{"formula": "AgCu2Ga", "sg": "P-6m2", "xc": "DFT-PBEsol", "entropy at 298.15 K [J/(mol K)]": 152.16}
{"formula": "Mo2Si", "sg": "I4/mcm", "case": "[100], [001] shear strain component = +5.4%", "xc": "PBEsol+DMFT", "electronic heat capacity coefficient γ [mJ/(mol K²)]": 6.297}
{"formula": "C12H12I4CuN2", "sg": "P-1", "xc": "PBEsol+DMFT", "electronic heat capacity coefficient γ [mJ/(mol K²)]": 4.62}
{"formula": "MgAu3Al", "sg": "Pmmm", "xc": "DFT (r2SCAN)", "energy above hull [meV/atom]": 57, "cohesive energy [eV/atom]": 3.52, "states at Fermi level [per eV per atom]": 0.27, "unenhanced Sommerfeld coefficient [mJ/(mol K²)]": 3.10, "density [g/cm³]": 11.78, "formation energy with spin-orbit coupling [eV/atom]": -0.420}
{"formula": "AuGa4Ir3La2", "sg": "P-4m2", "xc": "DFT (r2SCAN)", "energy above hull [meV/atom]": 56, "cohesive energy [eV/atom]": 5.16, "states at Fermi level [per eV per atom]": 0.69, "unenhanced Sommerfeld coefficient [mJ/(mol K²)]": 16.2, "density [g/cm³]": 11.46, "formation energy with spin-orbit coupling [eV/atom]": -0.754}
{"formula": "Lu3ScO6", "sg": "R-3", "xc": "DFT (r2SCAN)", "isochoric heat capacity (50 K) [J/(mol K)]": 32, "isochoric heat capacity (100 K) [J/(mol K)]": 81, "isochoric heat capacity (200 K) [J/(mol K)]": 159, "isochoric heat capacity (298 K) [J/(mol K)]": 198, "isochoric heat capacity (600 K) [J/(mol K)]": 234, "isochoric heat capacity (1000 K) [J/(mol K)]": 244}
{"formula": "AuBa2Se", "sg": "Pmmn", "xc": "r²SCAN+rVV10", "isochoric heat capacity (50 K) [J/(mol K)]": 65.2, "isochoric heat capacity (100 K) [J/(mol K)]": 88.8, "isochoric heat capacity (200 K) [J/(mol K)]": 96.8, "isochoric heat capacity (298 K) [J/(mol K)]": 98.4, "isochoric heat capacity (600 K) [J/(mol K)]": 99.6, "isochoric heat capacity (1000 K) [J/(mol K)]": 99.6}
{"formula": "Mg6ZnGa", "sg": "Amm2", "xc": "DFT (r2SCAN)", "energy above hull [meV/atom]": 73, "cohesive energy [eV/atom]": 1.84, "states at Fermi level [per eV per atom]": 0.32, "unenhanced Sommerfeld coefficient [mJ/(mol K²)]": 6.16, "density [g/cm³]": 2.89}
{"formula": "NiZr", "sg": "P21/m", "xc": "PBEsol+DMFT", "electronic heat capacity coefficient γ [mJ/(mol K²)]": 3.354, "lab value": "NiZr (CrB type, Cmcm): Sommerfeld coefficient = 4 mJ/(mol K²)"}
{"formula": "Np2PaRb3Te6", "sg": "C2/m", "xc": "r²SCAN+rVV10", "energy above hull [meV/atom]": 10, "cohesive energy [eV/atom]": 4.18, "states at Fermi level [per eV per atom]": 0.48, "unenhanced Sommerfeld coefficient [mJ/(mol K²)]": 13.7, "density [g/cm³]": 6.22, "formation energy with spin-orbit coupling [eV/atom]": -1.258}
{"formula": "Ni50Ta30B20 glass", "xc": "DFT (r2SCAN)", "remark": "a learned potential made the glass", "vibrational entropy at 300 K [k_B per atom]": 3.39, "zero-point energy [meV/atom]": 45.4}
{"formula": "Ni7Sn", "sg": "Fm-3m", "xc": "PBEsol+DMFT", "electronic heat capacity coefficient γ [mJ/(mol K²)]": 78.720}
{"formula": "Cu3Sb with 4 of 18 Cu atoms replaced by Ni", "xc": "DFT (r2SCAN)", "volume change on forming from the elements [%]": -14.4, "heat of formation [eV/atom]": 0.0407, "energy above competing phases [eV/atom]": 0.13}
{"formula": "gamma2′-AuCd", "xc": "DFT (r2SCAN)", "energy above hull [meV/atom]": 0.0, "cohesive energy [eV/atom]": 2.46, "states at Fermi level [per eV per atom]": 0.25, "unenhanced Sommerfeld coefficient [mJ/(mol K²)]": 1.20, "density [g/cm³]": 13.65, "formation energy with spin-orbit coupling [eV/atom]": -0.207, "lab value": "AuCd (phase not stated): formation enthalpy = -9.28 kcal/mol (298.15 K); AuCd (trigonal, P31m): density = 14.02 g/cm³ (298 K, X-ray density, X-ray diffraction)"}
{"formula": "B2Nb5Zn", "sg": "I4/mcm", "xc": "DFT (r2SCAN)", "energy above hull [meV/atom]": 81, "cohesive energy [eV/atom]": 6.16, "states at Fermi level [per eV per atom]": 0.57, "unenhanced Sommerfeld coefficient [mJ/(mol K²)]": 10.80, "density [g/cm³]": 7.94}
{"formula": "Cs2Cu3F12Ti", "sg": "P21/c", "xc": "DFT (r2SCAN)", "vibrational entropy (50 K) [J/(mol K)]": 83, "vibrational entropy (100 K) [J/(mol K)]": 200, "vibrational entropy (200 K) [J/(mol K)]": 394, "vibrational entropy (298 K) [J/(mol K)]": 538, "vibrational entropy (600 K) [J/(mol K)]": 826, "vibrational entropy (1000 K) [J/(mol K)]": 1049}
{"formula": "Ce2Co5B2", "sg": "P63/mmc", "xc": "DFT (r2SCAN)", "energy above hull [meV/atom]": 0.0, "cohesive energy [eV/atom]": 5.19, "states at Fermi level [per eV per atom]": 0.49, "unenhanced Sommerfeld coefficient [mJ/(mol K²)]": 10.35, "density [g/cm³]": 9.06}
{"formula": "TiRhAl2", "sg": "P-6m2", "xc": "DFT-PBEsol", "entropy at 298.15 K [J/(mol K)]": 106.92}
{"formula": "Al3Au2Sr2", "sg": "C2/m", "xc": "DFT (r2SCAN)", "energy above hull [meV/atom]": 66, "cohesive energy [eV/atom]": 3.59, "states at Fermi level [per eV per atom]": 0.48, "unenhanced Sommerfeld coefficient [mJ/(mol K²)]": 7.91, "density [g/cm³]": 6.60, "formation energy with spin-orbit coupling [eV/atom]": -0.586}
{"formula": "Ca3Pd3Cu", "sg": "Cmcm", "xc": "DFT (r2SCAN)", "energy above hull [meV/atom]": 11, "cohesive energy [eV/atom]": 3.80, "states at Fermi level [per eV per atom]": 0.40, "unenhanced Sommerfeld coefficient [mJ/(mol K²)]": 6.51, "density [g/cm³]": 5.55}
{"formula": "manganese aluminium boride MAB phase (Mn2AlB2)", "case": "(001) plane strained biaxially by +1.2%", "xc": "PBEsol+DMFT", "electronic heat capacity coefficient γ [mJ/(mol K²)]": 19.420}
{"formula": "Co3Pt", "sg": "I4/mmm", "case": "uniaxial strain ε = -4.5% along [001]", "xc": "PBEsol+DMFT", "electronic heat capacity coefficient γ [mJ/(mol K²)]": 59.84}
{"formula": "AgPaS3", "sg": "Pmc21", "xc": "DFT (r2SCAN)", "energy above hull [meV/atom]": 103, "cohesive energy [eV/atom]": 4.81, "states at Fermi level [per eV per atom]": 0.04, "unenhanced Sommerfeld coefficient [mJ/(mol K²)]": 0.40, "density [g/cm³]": 6.59, "formation energy with spin-orbit coupling [eV/atom]": -1.197}
{"formula": "Ag2O8Rh3", "sg": "C2/m", "xc": "DFT (r2SCAN)", "energy above hull [meV/atom]": 95, "cohesive energy [eV/atom]": 4.06, "states at Fermi level [per eV per atom]": 0.46, "unenhanced Sommerfeld coefficient [mJ/(mol K²)]": 14.0, "density [g/cm³]": 6.72}
{"formula": "MgSn2Sr", "sg": "P4/mmm", "xc": "DFT (r2SCAN)", "energy above hull [meV/atom]": 166, "cohesive energy [eV/atom]": 2.88, "states at Fermi level [per eV per atom]": 0.38, "unenhanced Sommerfeld coefficient [mJ/(mol K²)]": 3.56, "density [g/cm³]": 5.26, "formation energy with spin-orbit coupling [eV/atom]": -0.378}
{"formula": "FO4PbRe", "sg": "P-1", "xc": "a learned potential, harmonic, at constant volume, on a structure that the potential relaxed and DFT didn't", "harmonic heat capacity at 298 K by a learned potential [J/(mol K)]": 137.2}
{"formula": "Ca6MgPd2", "sg": "Immm", "xc": "DFT (r2SCAN)", "energy above hull [meV/atom]": 19, "cohesive energy [eV/atom]": 2.87, "states at Fermi level [per eV per atom]": 0.67, "unenhanced Sommerfeld coefficient [mJ/(mol K²)]": 14.22, "density [g/cm³]": 2.88}
{"formula": "Mn3N", "sg": "P-6m2", "xc": "PBEsol+DMFT", "electronic heat capacity coefficient γ [mJ/(mol K²)]": 9.188}
{"formula": "Ni2RhSe2", "sg": "P-1", "xc": "DFT (r2SCAN)", "energy above hull [meV/atom]": 142, "cohesive energy [eV/atom]": 4.16, "states at Fermi level [per eV per atom]": 0.49, "unenhanced Sommerfeld coefficient [mJ/(mol K²)]": 5.80, "density [g/cm³]": 8.40}
{"formula": "Sb4V5", "sg": "I4/m", "xc": "DFT (r2SCAN)", "vibrational entropy (50 K) [J/(mol K)]": 27.0, "vibrational entropy (100 K) [J/(mol K)]": 95.4, "vibrational entropy (200 K) [J/(mol K)]": 214.2, "vibrational entropy (298 K) [J/(mol K)]": 296.1, "vibrational entropy (600 K) [J/(mol K)]": 447.3, "vibrational entropy (1000 K) [J/(mol K)]": 560.7}
{"formula": "In2SeS2", "sg": "I41md", "xc": "r²SCAN+rVV10", "vibrational entropy (50 K) [J/(mol K)]": 38.0, "vibrational entropy (100 K) [J/(mol K)]": 79.0, "vibrational entropy (200 K) [J/(mol K)]": 142.5, "vibrational entropy (298 K) [J/(mol K)]": 187.0, "vibrational entropy (600 K) [J/(mol K)]": 270.5, "vibrational entropy (1000 K) [J/(mol K)]": 333.5}
{"formula": "Co2FeSe4", "sg": "Cm", "xc": "DFT (r2SCAN)", "energy above hull [meV/atom]": 93, "cohesive energy [eV/atom]": 3.74, "states at Fermi level [per eV per atom]": 0.35, "unenhanced Sommerfeld coefficient [mJ/(mol K²)]": 5.88, "density [g/cm³]": 6.67}